First-principles data

r²SCAN + spin-orbit coupling gives holes in InSb2Se (C2/m, No. 12) (remark: The undoped crystal's own electrons and holes change the coefficient by 10 μV/K or more up to 10¹⁹ per cm³ at 300 K, up to 10²⁰ at 600 K and up to 10²⁰ at 900 K, and the second set's often at heavier doping and lower temperature too. Those values hang on the overlap, and on giving electrons and holes the same relaxation time. r2SCAN can close a real gap. HSE06 gives these bands a gap of 0.17 eV) a Seebeck coefficient at 600 K and a carrier concentration of 1e+18 cm⁻³ of 20 μV/K, a Seebeck coefficient at 600 K and a carrier concentration of 1e+19 cm⁻³ of 44 μV/K, a Seebeck coefficient at 600 K and a carrier concentration of 1e+20 cm⁻³ of 125 μV/K and a Seebeck coefficient at 600 K and a carrier concentration of 1e+21 cm⁻³ of 34 μV/K. r²SCAN + spin-orbit coupling gives holes in TiGe2O6 (C2/c) a Seebeck coefficient at 600 K and a carrier concentration of 1e+18 cm⁻³ of 768 μV/K, a Seebeck coefficient at 600 K and a carrier concentration of 1e+19 cm⁻³ of 569 μV/K, a Seebeck coefficient at 600 K and a carrier concentration of 1e+20 cm⁻³ of 372 μV/K and a Seebeck coefficient at 600 K and a carrier concentration of 1e+21 cm⁻³ of 179 μV/K. HSE06 + spin-orbit coupling gives holes in BaMgO8S2 (R-3, No. 148) (remark: The holes are so heavy that they may hop rather than move in bands, which the calculation assumes) a Seebeck coefficient at 600 K and a carrier concentration of 1e+18 cm⁻³ of 819 μV/K, a Seebeck coefficient at 600 K and a carrier concentration of 1e+19 cm⁻³ of 620 μV/K, a Seebeck coefficient at 600 K and a carrier concentration of 1e+20 cm⁻³ of 423 μV/K and a Seebeck coefficient at 600 K and a carrier concentration of 1e+21 cm⁻³ of 230 μV/K. HSE06 + spin-orbit coupling gives electrons in Al2GaP3 (Cc, No. 9) a Seebeck coefficient at 600 K and a carrier concentration of 1e+18 cm⁻³ of -562 μV/K, a Seebeck coefficient at 600 K and a carrier concentration of 1e+19 cm⁻³ of -366 μV/K, a Seebeck coefficient at 600 K and a carrier concentration of 1e+20 cm⁻³ of -180 μV/K and a Seebeck coefficient at 600 K and a carrier concentration of 1e+21 cm⁻³ of -60 μV/K.